tetragonal TaPt$_{8}$ in I4/mmm, #139 / HSE06 / volume per atom: 15.3 Å³ per atom